First-principles data

CrTiN (P4/nmm) / HISS / lowest Γ-point phonon frequency excluding acoustic modes (imaginary reported as negative) 193.9 cm^-1
Li8AlN (P3m1) / r²SCAN / magnetization M 0.00 μB per atom
Np5PaS6 (C2/m) / r²SCAN / electronic density of states N(E_F) with SO coupling 0.66 per eV per atom
NaLi2Ac3Sb3H3 (R3) / GGA-PBEsol / incompressibility 56 GPa
wurtzite ZnO (P63mc), substitutional Mg on the Zn site adjacent to substitutional Sn on the Zn site / r²SCAN / relative energy of the most stable configuration found at 4.56 Å separation (q = +2, closest pair set to zero) -0.05 eV
α-Al2O3 (R-3c), substitutional Cl on the O site adjacent to a missing Al atom / HSE (remark: Cl_O–v_Al can rearrange into a lower defect; another spin is within 0.1 eV) / spin magnetic moment in the +1 charge state 1 Bohr magnetons / spin magnetic moment in the 0 charge state 0 Bohr magnetons
Ta2Nb3Al (Cmmm) / r²SCAN / C11 226 GPa / C12 143 GPa / C13 151 GPa / C22 246 GPa / C23 146 GPa / C33 231 GPa
Cu2Pt3Rh2 (R3m), under an applied pressure of 4 GPa / r²SCAN / mean atomic volume 13.7 Å^3/atom